Simulation summary

MgAu4Al in C2/m by r²SCAN → Bader volume averaged over Mg sites 5.5 Å^3, Bader volume averaged over Au sites 22.5 Å^3, Bader volume averaged over Al sites 6.2 Å^3